{"formula": "LiNbO3-type FeScO3", "sg": "R3c", "xc": "r²SCAN+U", "spontaneous electric polarisation (P_s) [μC cm⁻²]": 101, "upper bound on the polarization switching barrier [meV atom⁻¹]": 144, "upper bound on the polar well depth [meV atom⁻¹]": 144, "upper limit of the intrinsic coercive field [MV/cm]": 32.7, "total-energy difference E(nonpolar reference) − E(polar) [meV atom⁻¹]": 144}